Task: estimate the r²SCAN+rVV10 result for the CdI2/HfSe2 vdW heterojunction.
Answer: E_bind 11.29 meV/Å^2, interface spacing 3.631 Å and interfacial dipole -0.091 eV

Task: estimate the r²SCAN+rVV10 result for the PtTe2/MoSe2 vdW heterojunction.
Answer: E_bind 15.8 meV/Å^2, interface spacing 3.61 Å and interfacial dipole -0.0669 eV

Q: What does r²SCAN+rVV10 give for the PtSTe/GeS vdW heterojunction?
A: The E_bind is 18.5 meV/Å^2, the interface spacing is 3.41 Å and the interfacial dipole is -0.0899 eV.

Task: estimate the r²SCAN+rVV10 result for the MoxW1−xTe2 (x = 0.75)/InSe vdW heterojunction.
Answer: E_bind 14.16 meV/Å^2, interface spacing 3.679 Å and interfacial dipole -0.067 eV

Q: What does r²SCAN+rVV10 give for the GeS/PtSSe vdW heterojunction?
A: The E_bind is 17.81 meV/Å^2, the interface spacing is 3.272 Å and the interfacial dipole is -0.054 eV.

Q: What does r²SCAN+rVV10 give for the MgAl2S4/SnSe2 vdW heterojunction?
A: The E_bind is 12.2 meV/Å^2, the interface spacing is 3.57 Å and the interfacial dipole is -0.0596 eV.

Task: estimate the r²SCAN+rVV10 result for the PbI2/PtSSe vdW heterojunction.
Answer: E_bind 10.62 meV/Å^2, interface spacing 3.684 Å and interfacial dipole -0.064 eV

Task: estimate the r²SCAN+rVV10 result for the MoxW1−xSe2 (x = 0.25)/MoS2 vdW heterojunction.
Answer: E_bind 17.62 meV/Å^2, interface spacing 3.483 Å and interfacial dipole -0.051 eV

Task: estimate the r²SCAN+rVV10 result for the PtSe2/Sb2Te3 vdW heterojunction.
Answer: E_bind 15.5 meV/Å^2, interface spacing 3.45 Å and interfacial dipole 0.138 eV